scandium zirconium cobalt silicide ScZrCo2Si2 (P2_1/m); r2SCAN; unit cell volume (Z = 2): 176.8 Å³; volume per atom: 14.73 Å³
LaLuCu2O2Se2 (P4mm); PET-MAD-S 1.6 (machine-learned potential); unit cell volume (Z = 1): 135.6 Å³; volume per atom: 16.94 Å³
NaAgTlPO4 (I-4); WC; unit cell volume (Z = 2): 232.2 Å³; volume per atom: 14.52 Å³
yttrium zirconium nitride YZrN2 (Fd-3m); r2SCAN; unit cell volume: 841.6 Å³; number of atoms in the cell: 64; volume per atom: 13.15 Å³
Y-Mg-Ru compound Y2Mg2Ru (I4/mmm); r²SCAN+rVV10; unit cell volume: 236.2 Å³; number of atoms in the cell: 10
V-Mo compound V3Mo2 (I4/mmm); PBEsol; unit cell volume: 137.8 Å³; number of formula units Z: 2
sodium thallium bromide NaTlBr4 (P2_1/c); r²SCAN+rVV10; unit cell volume (Z = 4): 777.4 Å³; volume per atom: 32.39 Å³
SrAs2S4 (P1); r2SCAN; unit cell volume: 184.9 Å³; number of atoms in the cell: 7; volume per atom: 26.42 Å³
titanium hydride Ti4H3 (I-43d); PBEsol; unit cell volume (Z = 4): 297.4 Å³
LaI3 (Cmcm); r2SCAN; unit cell volume (16 atoms): 663.4 Å³; volume per atom: 41.46 Å³
CsK (P4/mmm); PBEsol; unit cell volume: 172.7 Å³; number of atoms in the cell: 2
rhodium gallium silicide Rh5Ga2Si (Pbam); r2SCAN; unit cell volume (Z = 2): 215.2 Å³
NaAg3ZrSe3S (R3m); GAM; unit cell volume (hexagonal axes, 27 atoms): 805.7 Å³
Sn3S4Se2 (R3); HSE06+D3; unit cell volume (hexagonal axes, 27 atoms): 662.5 Å³; volume per atom: 24.54 Å³
Sr2ZrHfO6 (I4/m); PBEsol; unit cell volume: 271.8 Å³; number of formula units Z: 2
Sn4Se5Te3 (P3m1); PBE+D3(BJ); unit cell volume: 319.3 Å³; number of formula units Z: 1
gittinsite (CaZrSi2O7); r²SCAN+D3(BJ); unit cell volume: 271.1 Å³; number of atoms in the cell: 22; volume per atom: 12.32 Å³
Y-Pd-Al compound YPd5Al2 (I4/mmm); r2SCAN; unit cell volume: 251.4 Å³; number of atoms in the cell: 16; volume per atom: 15.71 Å³
strontium scandium osmium oxide Sr2ScOsO6 (Cmc2_1); r2SCAN; unit cell volume (Z = 4): 511.6 Å³
beryllium aluminum oxide BeAl10O16 (R3m); r2SCAN; unit cell volume (hexagonal axes): 715.2 Å³; number of atoms in the cell: 81
Pu2C3-type La2C3; r²SCAN+rVV10; unit cell volume: 681.6 Å³; number of atoms in the cell: 40; volume per atom: 17.04 Å³
Fe-Co-Ni compound Fe2CoNi (P4/mmm); PET-OMat-S (machine-learned potential); unit cell volume (12 atoms): 137.1 Å³
strontium lanthanum tantalum oxide Sr2LaTaO6 (C2/m); r2SCAN; unit cell volume: 304.3 Å³; number of atoms in the cell: 20
Gd-Hg-Ga compound GdHgGa (P6_3/mmc); PET-OMat-S (machine-learned potential); unit cell volume: 139.3 Å³; number of atoms in the cell: 6; volume per atom: 23.22 Å³